Y12Fe5C15 (space group P-62m, No. 189)
functional: DFT (r2SCAN)
C–C nearest-neighbor distance: 1.34 Å
dNN(Fe–C): 1.77 Å
dNN(Y–C): 2.39 Å